- Fe8Co2Ga (space group C2/m): DFT (r2SCAN) Ga quadrupolar coupling constant C_Q (absolute value) 12.7 MHz, highest nuclear quadrupole resonance frequency of gallium 6.44 MHz
- LiGaP2Se6 (space group P-31c): r2SCAN+rVV10 Ga quadrupolar coupling constant C_Q (absolute value) 3.76 MHz, highest nuclear quadrupole resonance frequency of gallium 1.88 MHz, electric field gradient V_zz at P -0.169 ×10²¹ V/m², electric field gradient asymmetry η at the phosphorus nucleus 0.00, electric field gradient V_zz at Se 44.4 ×10²¹ V/m², electric field gradient asymmetry η at the selenium nucleus 0.57
- orthorhombic BaCaBi3 (space group #52): r2SCAN+rVV10 Ca quadrupolar coupling constant C_Q (absolute value) 1.23 MHz, highest nuclear quadrupole resonance frequency of calcium 0.258 MHz
- hexagonal LaNb6Sn6 (space group #191): DFT (r2SCAN) Nb quadrupolar coupling constant C_Q (absolute value) 78.9 MHz, highest nuclear quadrupole resonance frequency of niobium 12.1 MHz
- orthorhombic NiCoVS4 (space group #74): DFT (r2SCAN) Co quadrupolar coupling constant C_Q (absolute value) 23.0 MHz, highest nuclear quadrupole resonance frequency of cobalt 4.59 MHz, electric field gradient V_zz at V 2.93 ×10²¹ V/m², electric field gradient asymmetry η at the vanadium nucleus 0.50, V quadrupolar coupling constant C_Q (absolute value) 3.68 MHz, highest nuclear quadrupole resonance frequency of vanadium 0.767 MHz
- rhombohedral InSbS2 (space group #166): r2SCAN+rVV10 Sb quadrupolar coupling constant C_Q (absolute value) 346 MHz, highest nuclear quadrupole resonance frequency of antimony 104 MHz, electric field gradient V_zz at S 4.22 ×10²¹ V/m², electric field gradient asymmetry η at the sulfur nucleus 0.00, S quadrupolar coupling constant C_Q (absolute value) 7.07 MHz, highest nuclear quadrupole resonance frequency of sulfur 3.54 MHz
- tetragonal ZnInSn2 (space group #123): DFT (r2SCAN) In quadrupolar coupling constant C_Q (absolute value) 13.7 MHz, highest nuclear quadrupole resonance frequency of indium 2.28 MHz, electric field gradient V_zz at Sn -2.13 ×10²¹ V/m², electric field gradient asymmetry η at the tin nucleus 0.00
- CsLaCl4 (space group Pnma): r2SCAN+rVV10 La quadrupolar coupling constant C_Q (absolute value) 18.1 MHz, highest nuclear quadrupole resonance frequency of lanthanum 3.60 MHz
- tetragonal MgCoPt2 (space group #123): DFT (r2SCAN) Co quadrupolar coupling constant C_Q (absolute value) 64.4 MHz, highest nuclear quadrupole resonance frequency of cobalt 13.8 MHz
- Hf2Ti2C3 (space group C2/m): DFT (r2SCAN) Ti quadrupolar coupling constant C_Q (absolute value) 35.1 MHz, highest nuclear quadrupole resonance frequency of titanium 7.41 MHz
- monoclinic Ba2Ca6Mg (space group #12): DFT (r2SCAN) Mg quadrupolar coupling constant C_Q (absolute value) 1.95 MHz, highest nuclear quadrupole resonance frequency of magnesium 0.583 MHz
- tetragonal CaCo4Ga8 (space group #139): DFT (r2SCAN) Co quadrupolar coupling constant C_Q (absolute value) 18.4 MHz, highest nuclear quadrupole resonance frequency of cobalt 3.93 MHz
- hexagonal HfCo3Si2 (space group #191): DFT (r2SCAN) Co quadrupolar coupling constant C_Q (absolute value) 5.20 MHz, highest nuclear quadrupole resonance frequency of cobalt 1.10 MHz, electric field gradient V_zz at Si -5.03 ×10²¹ V/m², electric field gradient asymmetry η at the silicon nucleus 0.00
- La2TiRh4Si3 (space group P-4m2): DFT (r2SCAN) Ti quadrupolar coupling constant C_Q (absolute value) 19.6 MHz, highest nuclear quadrupole resonance frequency of titanium 4.20 MHz
- rhombohedral CoAl2Se4 (space group #166): r2SCAN+rVV10 Al quadrupolar coupling constant C_Q (absolute value) 8.15 MHz, highest nuclear quadrupole resonance frequency of aluminum 2.45 MHz
- tetragonal BaSrTcO4 (space group #107): DFT (r2SCAN) Sr quadrupolar coupling constant C_Q (absolute value) 16.9 MHz, highest nuclear quadrupole resonance frequency of strontium 2.82 MHz, electric field gradient V_zz at Tc -2.22 ×10²¹ V/m², electric field gradient asymmetry η at the technetium nucleus 0.01, Tc quadrupolar coupling constant C_Q (absolute value) 6.91 MHz, highest nuclear quadrupole resonance frequency of technetium 1.15 MHz
- tetragonal UMnAsN (space group #129): DFT (r2SCAN) As quadrupolar coupling constant C_Q (absolute value) 8.70 MHz, highest nuclear quadrupole resonance frequency of arsenic 4.35 MHz, electric field gradient V_zz at N -0.13 ×10²¹ V/m², electric field gradient asymmetry η at the nitrogen nucleus 0.90, N quadrupolar coupling constant C_Q (absolute value) 0.066 MHz, highest nuclear quadrupole resonance frequency of nitrogen 0.064 MHz
- CuCoAlO4 (space group P41): r2SCAN+U Co quadrupolar coupling constant C_Q (absolute value) 9.73 MHz, highest nuclear quadrupole resonance frequency of cobalt 1.88 MHz, electric field gradient V_zz at Al -0.96 ×10²¹ V/m², electric field gradient asymmetry η at the aluminum nucleus 0.48, Al quadrupolar coupling constant C_Q (absolute value) 3.40 MHz, highest nuclear quadrupole resonance frequency of aluminum 0.979 MHz
- monoclinic NaLiHgSe2 (space group #12): r2SCAN+rVV10 Li quadrupolar coupling constant C_Q (absolute value) 0.135 MHz, highest nuclear quadrupole resonance frequency of lithium 0.068 MHz
- hexagonal Ti4HgGaN2 (space group #187): DFT (r2SCAN) N quadrupolar coupling constant C_Q (absolute value) 0.024 MHz
- monoclinic RbNaAs2O6 (space group #15): DFT (r2SCAN) Na quadrupolar coupling constant C_Q (absolute value) 6.22 MHz, highest nuclear quadrupole resonance frequency of sodium 3.14 MHz, electric field gradient V_zz at As -20.3 ×10²¹ V/m², electric field gradient asymmetry η at the arsenic nucleus 0.51, As quadrupolar coupling constant C_Q (absolute value) 153 MHz, highest nuclear quadrupole resonance frequency of arsenic 79.8 MHz
- hexagonal TiV2B6 (space group #191): DFT (r2SCAN) V quadrupolar coupling constant C_Q (absolute value) 2.94 MHz, highest nuclear quadrupole resonance frequency of vanadium 0.629 MHz, electric field gradient V_zz at B 0.30 ×10²¹ V/m², electric field gradient asymmetry η at the boron nucleus 0.85, B quadrupolar coupling constant C_Q (absolute value) 0.291 MHz, highest nuclear quadrupole resonance frequency of boron 0.162 MHz
- tetragonal Pd4B (space group #141): DFT (r2SCAN) B quadrupolar coupling constant C_Q (absolute value) 0.918 MHz, highest nuclear quadrupole resonance frequency of boron 0.459 MHz
- Sc2Rh4Pd2B (space group I4/mmm): DFT (r2SCAN) B quadrupolar coupling constant C_Q (absolute value) 0.564 MHz, highest nuclear quadrupole resonance frequency of boron 0.282 MHz